Simulation summary

Formula & Symmetry & System & Functional & Remark & Bulk modulus [GPa] \\
\hline
MnFe3Al8 & P4/mmm & - & r2SCAN meta-GGA & - & 148 \\
Ti-In-Ga compound Ti$_9$In$_2$Ga & #123 & - & r2SCAN meta-GGA & - & 101 \\
magnesium manganese chromium selenide MgMnCr$_2$Se$_6$ & #146 & - & r2SCAN meta-GGA & - & 73 \\
Ca-Cu-Ga compound CaCu$_2$Ga$_5$ & #71 & - & r2SCAN meta-GGA & - & 78 \\
InAlSeS & #15 & - & r2SCAN meta-GGA & - & 18 \\
CuSiO3·H2O & R-3 & - & vdW-DF2 & - & 85 \\
Ir-Hg-In compound Ir$_4$HgIn$_3$ & #123 & - & MACE-MPA-0 (machine-learned potential) & doubtful: it relaxed to a cell whose proportions differ from the given one's by over 8% & 183 \\
yttrium gallium telluride YGaTe$_2$ & #166 & - & r²SCAN+rVV10 & - & 35 \\
lithium strontium germanide Li$_2$SrGe & #59 & - & r2SCAN meta-GGA & - & 29 \\
titanium tin niobium selenide TiSn$_2$NbSe$_8$ & #156 & fixed TiSn$_2$NbS$_8$ cell & rVV10 & - & 78 \\
BaNiGe & P213 & - & r2SCAN meta-GGA & - & 63 \\
FeNi5Al & P4/mmm & - & GGA-PBEsol & not the ground state & 170 \\